DFT results

Compound, Space group, Case, Functional, Remark, Result
Hg4CdAs2I4, "P2_1, #4", -, r2SCAN+rVV10, -, slope of Eg versus pressure 120 meV/GPa; calculated change in band gap per unit volumetric strain -3.24 eV; calculated volume deformation potential of the minimum direct band gap -3.24 eV; hydrostatic bulk modulus 27.1 GPa
TiVC, "Pnma, #62", -, r2SCAN, -, volume per atom 12.0 Å³/atom
C14H12Br2O2, C2/c, -, r2SCAN+rVV10, -, electron effective mass along a direction 5° from [001] 3.3 m_e; electron mass in a direction 5° away from the perpendicular to the b–c plane 8.4 m_e; electron effective mass along b 10 m_e
Sb2AsS2, "C2/m, #12", "substitutional fluorine on the sulfur site (F_S), Wyckoff position 4i (0.4, 0, 0.07)", HSE06, further charges may be stable, (0/+) thermodynamic transition level above the valence band edge 0.64 eV; (0/+) thermodynamic transition level below the conduction band edge 0.00 eV
Rb2SrCeO4, "P2/m, #10", -, r2SCAN, -, elastic shear modulus 37.7 GPa; elastic modulus 95.9 GPa; Poisson's coefficient ν 0.27; density ρ 5.12 g/cm³; hydrostatic bulk modulus 69.2 GPa; universal anisotropy 0.60
Na3IrH6, "Pnma, #62", -, r2SCAN shifted to the HSE06 gap + SOC, -, refractive index n (λ → ∞) 1.80; ε∞ 3.22; 589 nm refractive index 1.84; long-wavelength refractive-index anisotropy 0.019; birefringence at 589 nm 0.023; Abbe number Vd 28
HfGeS3, Pnma, -, r2SCAN+rVV10 shifted to the HSE06 gap, -, calculated absorption onset energy minus bandgap 0.23 eV; photon energy at which the direct absorption coefficient reaches 10 μm⁻¹ 2.82 eV; direct-transition absorption coefficient α(589 nm) 0.71 per μm; limiting efficiency of a 0.5-micrometre-thick solar cell based on the direct absorption spectrum 18.5 %
AcHTe, "P-6m2, #187", -, HSE06, -, "calculated Eg (direct) 2.96 eV; calculated E_gap with SO coupling 2.56 eV; calculated direct gap Eg,dir with spin-orbit coupling included 2.66 eV"
Ba2Zn3, "Cmce, #64", -, r2SCAN, -, CIE L* 79; colour parameter a* 3; b* (CIELAB color) -2; C*ab 3
Sr2Rh2As2N, "C2/m, #12", -, r2SCAN, -, imaginary dielectric function ε2 (interband only) at 3 eV 6.4; imaginary dielectric function ε2 (interband only) at 5 eV 6.0
Fm-3m MgO(100) on P-4m2 InGaP2(100) [zincblende (110)], -, -, r2SCAN+rVV10, -, work per unit area to separate the interface into two free surfaces 0.42 J m⁻²; shortest interatomic distance across the interface 2.31 Å; interface dipole barrier -1.13 eV
(110)-oriented Co3SnB surface, "Pm-3m, #221", "top layer 2 Co, then CoSnB", r2SCAN, -, work function 4.00 eV
Ca2Ag4InAl3, "P-4m2, #115", -, r2SCAN, -, In NQCC (absolute value) 76.4 MHz; highest ν_NQR(In) 12.7 MHz
Hf3TiN4, R-3m, -, PBEsol, -, net magnetic moment μ 0.00 Bohr magnetons per atom
Li2AuGa, "F-43m, #216", -, r2SCAN, -, avg. Im ε_inter for λ from 800 to 2500 nm 20
Y5CuAu4, "P4/mmm, #123", -, r2SCAN, -, volume per atom 22.6 Å³/atom